{"compound": "Ba-Pt-Cu compound BaPt₂Cu", "space_group": "R3̄m, no. 166", "method": "r²SCAN", "worst-axis ρ_0λ [×10⁻¹⁶ Ω m²]": 73.0}
{"compound": "hafnium iron silicide Hf₂FeSi", "space_group": "I4̄m2, no. 119", "method": "HSE", "remark": "doubtful: the cells may be in different spin or electronic states, so their differences needn't come from the stated change", "mean atomic volume [Å³/atom]": 16.6}